1. WRu3 (space group P63/mmc), 99Ru Mössbauer spectrum: r2SCAN meta-GGA δIS (Ru, rel. to Ru metal) 0.04 mm/s, signed quadrupole coupling constant (QCC) of Ru -0.18 mm/s, Vzz at the Ru nucleus -2.33 ×10²¹ V/m², (Vxx − Vyy)/Vzz at the Ru site 0.41